Compound	Symmetry	Method	γ (most stable face and termination) [J m⁻²]	Φ (lowest-energy face, lowest-energy termination) [eV]
La₄KSiTe₄	R-3m	DFT (r2SCAN)	0.40	0.98
HfY₂Ca₂CO₂N₂	I4/mmm	DFT (r2SCAN)	0.74	1.09